DFT results

compound; symmetry; functional; color coordinate L*; a* value; CIE 1976 b* coordinate; C*
Pd₇Y₃P₄; C2/m; DFT-r2SCAN; 71; 0.00; -1; 1
Mg3Cu4P4; Immm; DFT-r2SCAN; 71; -3; -4; 5